MgMnO6Zr2 (space group R3, #146)
functional: r2SCAN+U
volume of the conventional unit cell (hexagonal axes, 30 atoms): 358.5 Å³

CGe2 (space group I-4m2, #119)
functional: HISS
unit cell volume (12 atoms): 176.3 Å³

full-Heusler LuNi2Sn
functional: CHGNet 0.3.0 (machine-learned potential)
unit-cell volume: 263.5 Å³
number of formula units Z: 4
volume per atom: 16.47 Å³

O12TaV5 (space group C2/m, #12)
functional: PET-OMat-S (machine-learned potential)
volume of the unit cell (36 atoms): 383.1 Å³
volume per atom: 10.64 Å³